Calculated properties

crystal  symmetry  theory  result
LaCu  Pm-3m  DFT (LDA)  volume of the conventional unit cell (Z = 1) 44.38 Å³; volume per atom 22.19 Å³
Y2CoVN4  No. 14  DFT (r2SCAN)  volume of the conventional unit cell (Z = 4) 379.5 Å³; volume per atom 11.86 Å³
Ca3In2Ge  No. 65  hybrid DFT (HSE06)  volume of the conventional unit cell (Z = 2) 328.1 Å³
copper(II) hydrogen sulfate (Cu(HSO4)2)  No. 14  r2SCAN+U  volume of the conventional unit cell (Z = 2) 289.9 Å³
FePd3Ag  No. 63  hybrid DFT (HSE06)  volume of the conventional unit cell 307.5 Å³; number of atoms in the cell 20
LaAsTe  No. 62  r2SCANh  volume of the conventional unit cell 345.8 Å³; number of atoms in the cell 12; volume per atom 28.82 Å³
CaSnF6  No. 225  r2SCAN+rVV10+SOC  volume of the conventional unit cell 592.8 Å³; number of formula units Z 4
NaVCr3O8  No. 8  PBE+U  volume of the conventional unit cell 291.5 Å³; number of atoms in the cell 26
Ti5AlPb2  No. 140  DFT (r2SCAN)  volume of the conventional unit cell (32 atoms) 597.4 Å³; volume per atom 18.67 Å³
Ga5P2AsSb2  No. 44  MACE-MPA-0 (machine-learned potential)  volume of the conventional unit cell (20 atoms) 494.4 Å³
rock-salt lutetium monosulfide  -  DFT (PBEsol)  volume of the conventional unit cell 149.5 Å³; number of formula units Z 4
TiPtS2Se2  P-3m1  r2SCAN+D3(BJ)  volume of the conventional unit cell 123.6 Å³; number of formula units Z 1; volume per atom 20.60 Å³
BaSrZr2O6  P4/mmm  DFT (PBEsol)  volume of the conventional unit cell 143.5 Å³; number of atoms in the cell 10
SnGePb6  No. 111  PET-OMAD-S (machine-learned potential)  volume of the conventional unit cell 303.9 Å³; number of formula units Z 1
InSnBr3  No. 62  DFT (r2SCAN)  volume of the conventional unit cell (20 atoms) 691.6 Å³
Ti2NiAl  No. 139  DFT (r2SCAN)  volume of the conventional unit cell (16 atoms) 232.1 Å³; volume per atom 14.51 Å³